formula & space group & functional & remark & result \\
\hline
C14H18O3 & P1 & r2SCAN+rVV10 shifted to the HSE06 gap & - & photon energy hν at the 1 per micron onset of direct absorption 5.39 eV; calculated optical absorption onset relative to E$_g$ 0.00 eV; photon energy hν at the 10 per micron onset of direct absorption 5.55 eV; direct-transition absorption coefficient α(589 nm) 0.00 per μm; photovoltaic efficiency limit of a 0.5 μm film from direct optical transitions 0.0 % \\
LiBC$_4$O$_8$ & Pnma & r2SCAN shifted to the HSE06 gap & - & photon energy hν at the 1 per micron onset of direct absorption 5.43 eV; calculated optical absorption onset relative to E$_g$ 0.16 eV; photon energy hν at the 10 per micron onset of direct absorption 6.08 eV; direct-transition absorption coefficient α(589 nm) 0.00 per μm; photovoltaic efficiency limit of a 0.5 μm film from direct optical transitions 0.0 % \\
CaCr$_2$(P$_2$O$_7$)$_2$ & P1 & r2SCAN+U shifted to the HSE06 gap & - & photon energy hν at the 1 per micron onset of direct absorption 4.82 eV; calculated optical absorption onset relative to E$_g$ 0.40 eV; photon energy hν at the 10 per micron onset of direct absorption 5.96 eV; direct-transition absorption coefficient α(589 nm) 0.00 per μm; photovoltaic efficiency limit of a 0.5 μm film from direct optical transitions 0.0 % \\
TlBiCoCl$_6$ & P312 & r2SCAN+U+rVV10 shifted to the HSE06 gap & - & photon energy hν at the 1 per micron onset of direct absorption 3.88 eV; calculated optical absorption onset relative to E$_g$ 0.22 eV; photon energy hν at the 10 per micron onset of direct absorption 4.96 eV; direct-transition absorption coefficient α(589 nm) 0.00 per μm; photovoltaic efficiency limit of a 0.5 μm film from direct optical transitions 0.1 % \\
Li$_2$EuHfF$_8$ & I$\bar{4}$ & r2SCAN shifted to the HSE06 gap & - & photon energy hν at the 1 per micron onset of direct absorption 3.21 eV; calculated optical absorption onset relative to E$_g$ 0.02 eV; photon energy hν at the 10 per micron onset of direct absorption 3.24 eV; direct-transition absorption coefficient α(589 nm) 0.00 per μm; photovoltaic efficiency limit of a 0.5 μm film from direct optical transitions 1.1 % \\
Mg$_3$CoBr$_8$ & R$\bar{3}$m & r2SCAN+U+rVV10 shifted to the HSE06 gap & - & photon energy hν at the 1 per micron onset of direct absorption 4.16 eV; calculated optical absorption onset relative to E$_g$ 0.39 eV; photon energy hν at the 10 per micron onset of direct absorption 4.76 eV; direct-transition absorption coefficient α(589 nm) 0.00 per μm; photovoltaic efficiency limit of a 0.5 μm film from direct optical transitions 0.0 % \\
GaOF & P4$_1$2$_1$2 & r2SCAN shifted to the HSE06 gap & - & photon energy hν at the 1 per micron onset of direct absorption 5.47 eV; calculated optical absorption onset relative to E$_g$ 0.39 eV; photon energy hν at the 10 per micron onset of direct absorption 6.45 eV; direct-transition absorption coefficient α(589 nm) 0.00 per μm; photovoltaic efficiency limit of a 0.5 μm film from direct optical transitions 0.0 % \\
SrTa$_2$V$_2$O$_{11}$ & Cm & r2SCAN shifted to the HSE06 gap & - & photon energy hν at the 1 per micron onset of direct absorption 4.42 eV; calculated optical absorption onset relative to E$_g$ 0.20 eV; photon energy hν at the 10 per micron onset of direct absorption 4.86 eV; direct-transition absorption coefficient α(589 nm) 0.00 per μm; photovoltaic efficiency limit of a 0.5 μm film from direct optical transitions 0.0 % \\
NaCaNpBr$_6$ & P$\bar{3}$1c & r2SCAN+rVV10 shifted to the HSE06 gap & - & photon energy hν at the 1 per micron onset of direct absorption 4.69 eV; calculated optical absorption onset relative to E$_g$ 0.98 eV; photon energy hν at the 10 per micron onset of direct absorption 4.88 eV; direct-transition absorption coefficient α(589 nm) 0.00 per μm; photovoltaic efficiency limit of a 0.5 μm film from direct optical transitions 0.1 % \\
RbLiCN2 & P2/c & r2SCAN shifted to the HSE06 gap & - & photon energy hν at the 1 per micron onset of direct absorption 5.26 eV; calculated optical absorption onset relative to E$_g$ 0.69 eV; photon energy hν at the 10 per micron onset of direct absorption 5.71 eV; direct-transition absorption coefficient α(589 nm) 0.00 per μm; photovoltaic efficiency limit of a 0.5 μm film from direct optical transitions 0.0 % \\
CuHgF$_4$ & I4/mcm & r2SCAN shifted to the HSE06 gap & - & photon energy hν at the 1 per micron onset of direct absorption 4.40 eV; calculated optical absorption onset relative to E$_g$ 0.61 eV; photon energy hν at the 10 per micron onset of direct absorption 4.56 eV; direct-transition absorption coefficient α(589 nm) 0.00 per μm; photovoltaic efficiency limit of a 0.5 μm film from direct optical transitions 0.0 % \\
LiTl(CO$_3$)$_2$ & R$\bar{3}$ & r2SCAN shifted to the HSE06 gap & - & photon energy hν at the 1 per micron onset of direct absorption 4.37 eV; calculated optical absorption onset relative to E$_g$ 0.92 eV; photon energy hν at the 10 per micron onset of direct absorption 4.43 eV; direct-transition absorption coefficient α(589 nm) 0.00 per μm; photovoltaic efficiency limit of a 0.5 μm film from direct optical transitions 0.0 % \\
CaZrGe$_2$O$_7$ & C2 & r2SCAN shifted to the HSE06 gap & - & photon energy hν at the 1 per micron onset of direct absorption 6.08 eV; calculated optical absorption onset relative to E$_g$ 0.07 eV; photon energy hν at the 10 per micron onset of direct absorption 6.77 eV; direct-transition absorption coefficient α(589 nm) 0.00 per μm; photovoltaic efficiency limit of a 0.5 μm film from direct optical transitions 0.0 % \\
C$_8$H$_5$BrO$_3$ & P2$_1$/c & r2SCAN+rVV10 shifted to the HSE06 gap & - & photon energy hν at the 1 per micron onset of direct absorption 3.11 eV; calculated optical absorption onset relative to E$_g$ 0.01 eV; photon energy hν at the 10 per micron onset of direct absorption 3.21 eV; direct-transition absorption coefficient α(589 nm) 0.00 per μm; photovoltaic efficiency limit of a 0.5 μm film from direct optical transitions 3.4 % \\
RbNdF$_4$ & Pnma & r2SCAN shifted to the HSE06 gap & 4f levels left out & photon energy hν at the 1 per micron onset of direct absorption 9.29 eV; calculated optical absorption onset relative to E$_g$ 0.15 eV; photon energy hν at the 10 per micron onset of direct absorption 9.96 eV; direct-transition absorption coefficient α(589 nm) 0.00 per μm; photovoltaic efficiency limit of a 0.5 μm film from direct optical transitions 0.0 % \\
Co(O$_2$)F$_2$ & P2/c & r2SCAN+U+rVV10 shifted to the HSE06 gap & - & photon energy hν at the 1 per micron onset of direct absorption 4.48 eV; photon energy hν at the 10 per micron onset of direct absorption 4.50 eV; direct-transition absorption coefficient α(589 nm) 0.00 per μm; photovoltaic efficiency limit of a 0.5 μm film from direct optical transitions 0.0 % \\
Rb4KTl3Br8 & R-3m & r2SCAN+rVV10 shifted to the HSE06 gap & - & photon energy hν at the 1 per micron onset of direct absorption 4.49 eV; calculated optical absorption onset relative to E$_g$ 0.12 eV; photon energy hν at the 10 per micron onset of direct absorption 5.21 eV; direct-transition absorption coefficient α(589 nm) 0.00 per μm; photovoltaic efficiency limit of a 0.5 μm film from direct optical transitions 0.0 % \\
Rb$_3$LiTh$_2$S$_6$ & C2/m & r2SCAN+rVV10 shifted to the HSE06 gap & - & photon energy hν at the 1 per micron onset of direct absorption 3.96 eV; calculated optical absorption onset relative to E$_g$ 0.17 eV; photon energy hν at the 10 per micron onset of direct absorption 4.15 eV; direct-transition absorption coefficient α(589 nm) 0.00 per μm; photovoltaic efficiency limit of a 0.5 μm film from direct optical transitions 0.1 % \\
BaGeB$_2$S$_6$ & P1 & r2SCAN shifted to the HSE06 gap & - & photon energy hν at the 1 per micron onset of direct absorption 3.76 eV; calculated optical absorption onset relative to E$_g$ 0.18 eV; photon energy hν at the 10 per micron onset of direct absorption 3.88 eV; direct-transition absorption coefficient α(589 nm) 0.00 per μm; photovoltaic efficiency limit of a 0.5 μm film from direct optical transitions 0.4 % \\
Tl3Mg2VF9 & P-3m1 & r2SCAN+U shifted to the HSE06 gap & - & photon energy hν at the 1 per micron onset of direct absorption 4.30 eV; calculated optical absorption onset relative to E$_g$ 1.40 eV; photon energy hν at the 10 per micron onset of direct absorption 5.65 eV; direct-transition absorption coefficient α(589 nm) 0.00 per μm; photovoltaic efficiency limit of a 0.5 μm film from direct optical transitions 0.6 % \\
Li$_4$Sr$_3$Ge$_2$N$_6$ & C2/m & r2SCAN shifted to the HSE06 gap & - & photon energy hν at the 1 per micron onset of direct absorption 3.63 eV; calculated optical absorption onset relative to E$_g$ 0.23 eV; photon energy hν at the 10 per micron onset of direct absorption 4.23 eV; direct-transition absorption coefficient α(589 nm) 0.00 per μm; photovoltaic efficiency limit of a 0.5 μm film from direct optical transitions 0.7 % \\
K$_3$AtBr$_2$ & P$\bar{3}$m1 & r2SCAN shifted to the HSE06 gap + spin-orbit coupling & - & photon energy hν at the 1 per micron onset of direct absorption 3.48 eV; calculated optical absorption onset relative to E$_g$ 0.28 eV; photon energy hν at the 10 per micron onset of direct absorption 5.13 eV; direct-transition absorption coefficient α(589 nm) 0.00 per μm; photovoltaic efficiency limit of a 0.5 μm film from direct optical transitions 1.6 % \\
KPbGaF$_6$ & P312 & r2SCAN shifted to the HSE06 gap & - & photon energy hν at the 1 per micron onset of direct absorption 6.00 eV; calculated optical absorption onset relative to E$_g$ 0.30 eV; photon energy hν at the 10 per micron onset of direct absorption 6.08 eV; direct-transition absorption coefficient α(589 nm) 0.00 per μm; photovoltaic efficiency limit of a 0.5 μm film from direct optical transitions 0.0 % \\
BaPu(AsO$_4$)$_2$ & C2/m & r2SCAN shifted to the HSE06 gap & - & photon energy hν at the 1 per micron onset of direct absorption 3.75 eV; calculated optical absorption onset relative to E$_g$ 0.49 eV; photon energy hν at the 10 per micron onset of direct absorption 5.48 eV; direct-transition absorption coefficient α(589 nm) 0.00 per μm; photovoltaic efficiency limit of a 0.5 μm film from direct optical transitions 0.7 % \\